Simulation summary

## Y3RhSe2 in Immm
DFT (r2SCAN) results
net magnetic moment μ: 0.0 μ_B/atom

## triclinic SnCoLa3 in P-1
DFT (r2SCAN) results
stiffness coefficient c44: 13.2 GPa
stiffness coefficient c55: 21.1 GPa
stiffness coefficient c66: 19.8 GPa
stiffness coefficient c14: 7.4 GPa
stiffness coefficient c15: 0.0 GPa
stiffness coefficient c16: 5.1 GPa